First-principles data

| Formula | Space group | Case | Method | Maximum change in position of a host atom [Å] |
|---|---|---|---|---|
| VMnNi14 | P4/mmm, no. 123 | neutral interstitial hydrogen, supercell size: 32 atoms | PBEsol | 0.036 |